Simulation summary

Fe1 Mn1 Ni1 (P3m1) | LDA | unit-cell volume (Z = 1): 29.73 Å³
ordered Zr0.75Hf0.25O2 (Amm2) | GGA-PBEsol | cell volume (24 atoms): 264.5 Å³ | volume per atom: 11.02 Å³
Se3 Te5 Ti4 (Cm) | r2SCAN+rVV10 | cell volume V: 617.9 Å³ | number of formula units Z: 2
Cu3 Ni2 (C2/m) | EAM (force field) | unit cell volume (10 atoms): 114.5 Å³